r²SCAN+rVV10 predicts that the cesium lanthanum copper selenide CsLa2CuSe4 (Cmcm) has an electron density of states mass of 0.87 m_e, an effective density of conduction states at 300 K of 2e+19 per cm³, a distance to the next conduction band of 0.00 eV, a hole mass of 2.6 m_e, a hole density of states mass of 4.7 m_e and an effective density of valence states at 300 K of 2.5e+20 per cm³.
r²SCAN+rVV10 gives the potassium silver yttrium chloride KAg2YCl6 (R3) a distance to the next valence band of 0.00 eV.
HSE06 hybrid DFT predicts that CuRb2PS4 (Fddd) has a calculated band gap of 2.82 eV.
r2SCAN meta-GGA gives the barium zinc germanide BaZnGe (P63/mmc) a thermal pressure at 300 K (a) of 2.0 MPa/K, a thermal pressure at 300 K (b) of 2.0 MPa/K and a thermal pressure at 300 K (c) of 2.0 MPa/K.
DFT (PBEsol) predicts that the cadmium scandium oxide CdSc2O4 (Fd-3m) (at 4 GPa) has a volume of 12.6 Å³/atom.
r²SCAN+U predicts that CsMnGa2(PO4)3·2H2O (C2/c) has an effective density of valence states at 300 K of 1e+21 per cm³, a distance to the next valence band of its spin of 0.00 eV and a distance to the valence top of the other spin of 1.41 eV.
r²SCAN+U predicts that the gallium aluminum vanadium oxide Ga2AlVO6 (C2/c) (temp. 600 K) has a lattice thermal conductivity (a) of 8.7 W/(m K), a lattice thermal conductivity (b) of 9.8 W/(m K) and a lattice thermal conductivity (c) of 12 W/(m K).
HSE06 hybrid DFT gives lithium metatitanate (Cmmm) (at the lattice parameters of Li2ZrO3) a calculated band gap of 3.13 eV.
r2SCAN meta-GGA gives the cobalt aluminum germanide CoAlGe (Pnma) (remark: the magnetic order is undecided) a net moment of 0.04 μB/atom.
DFT (PBEsol) predicts that the scandium indium gallium nitride Sc3InGa2N6 (Amm2) has a hole mass (harmonic mean over directions) of 0.597 m_e.
optB88-vdW gives a (10-11)-oriented surface of Sn4SbP2 (R-3m) (d_slab = 7.0 Å) (remark: doubtful: it includes the strain energy of another functional's geometry) a surface energy of 0.59 J/m2.
r²SCAN+rVV10 predicts that amorphous Al2O3–SiO2–Y2O3 (30.8 mol% Al2O3, 46.2 mol% SiO2, 23.1 mol% Y2O3) (remark: a learned potential made the glass; this method failed its lab check; its conductivities tend to be low) has a Allen-Feldman thermal conductivity (600 K) of 1.06 W/(m K).